Formula	Symmetry	Theory	Remark	Result
TiAg	Pm-3m	TPSS	-	unit cell volume 34.55 Å³; number of atoms in the cell 2
Na3SbS4	I-43m	LAK	-	unit cell volume 375.4 Å³; number of formula units Z 2
La$_5$YAu$_4$Zn$_2$	I4mm	r²SCAN	-	unit cell volume 625.6 Å³; number of formula units Z 2
Au$_8$In	C2/m	r²SCAN	-	unit cell volume 322.5 Å³; number of atoms in the cell 18
NaTaN$_2$	R$\bar{3}$m	r²SCAN	-	unit cell volume (hexagonal axes) 142.7 Å³; number of atoms in the cell 12
Sb$_9$Te	R$\bar{3}$m	r²SCAN+rVV10	-	unit cell volume (hexagonal axes) 3721 Å³; number of formula units Z 12
HgZn$_2$SeTe$_2$	I$\bar{4}$m2	PET-OMat-S (machine-learned potential)	-	unit cell volume 356.7 Å³; number of atoms in the cell 12
ZrTiWSi6	P2	AM05	-	unit cell volume (9 atoms) 128.3 Å³
Mn$_2$SnSe$_4$	Cmmm	MACE-MPA-0 (machine-learned potential)	-	unit cell volume (Z = 2) 322.1 Å³
Ba$_2$Si$_3$	Cmcm	PET-OMat-S (machine-learned potential)	-	unit cell volume (20 atoms) 555.4 Å³
Al$_5$Ga$_3$PAs$_7$	Cm	revPBE	-	unit cell volume 761.3 Å³; number of formula units Z 2
La$_5$Ir$_2$Zn$_5$	C2/m	PBEsol	-	unit cell volume 571.3 Å³; number of atoms in the cell 24; volume per atom 23.80 Å³
LaRu2P2	I4/mmm	RPBE	-	unit cell volume (Z = 2) 182.5 Å³
CaCuO2	P4/mmm	PET-OMat-S (machine-learned potential)	-	unit cell volume (4 atoms) 48.03 Å³
YCo$_2$Ge$_2$	I4/mmm	r²SCAN	-	unit cell volume (10 atoms) 157.9 Å³
Sc$_4$CuGa$_3$	R$\bar{3}$m	r²SCAN	-	unit cell volume (hexagonal axes) 438.7 Å³; number of atoms in the cell 24
HfZrS$_4$	C2/c	HSE06+D3	-	unit cell volume 552.0 Å³; number of atoms in the cell 24
Ta$_2$Si$_3$C$_3$Sn$_2$	R3m	rev-vdW-DF2	-	unit cell volume (hexagonal axes, Z = 3) 459.6 Å³
BeMn2O3	Imm2	PBEsol	not the ground state	unit cell volume (Z = 2) 128.4 Å³
InGa3Sb3As	P3m1	PET-OMat-S (machine-learned potential)	-	unit cell volume 240.9 Å³; number of formula units Z 1
Li$_2$SrPuO$_6$	R$\bar{3}$	r²SCAN	-	unit cell volume (hexagonal axes) 410.4 Å³; number of formula units Z 3
W$_2$CSi	Pmn2$_1$	HSE06	-	unit cell volume (8 atoms) 102.4 Å³
Nb4RuIrCo6	P2/m	SevenNet-l3i5 (machine-learned potential)	-	unit cell volume 163.3 Å³; number of atoms in the cell 12; volume per atom 13.61 Å³
Cd2P3Cl	C2/c	r²SCAN	-	unit cell volume (24 atoms) 543.1 Å³
ScBN$_2$	P4/mmm	MACE-MPA-0 (machine-learned potential)	-	unit cell volume 36.91 Å³; number of atoms in the cell 4
Cs$_5$Ag$_3$Cl$_4$	P$\bar{3}$m1	vdW-DF3-opt2	-	unit cell volume (Z = 1) 452.8 Å³; volume per atom 37.73 Å³
cubic zirconium nitride	-	LDA	-	unit cell volume (8 atoms) 92.74 Å³; volume per atom 11.59 Å³
BiMnO3	R3	MACE-MPA-0 (machine-learned potential)	not the ground state; doubtful	unit cell volume (hexagonal axes, Z = 6) 384.3 Å³; volume per atom 12.81 Å³
cubic calcium zirconate	-	B3LYP	-	unit cell volume 70.55 Å³; number of formula units Z 1
SnHfSi$_2$O$_8$	Pmmm	LDA	-	unit cell volume (12 atoms) 118.0 Å³; volume per atom 9.833 Å³
W$_3$Mo	Cmmm	r²SCAN	-	unit cell volume (8 atoms) 126.8 Å³
Th2U2Hf5P10	P-1	r²SCAN	-	unit cell volume 408.7 Å³; number of formula units Z 1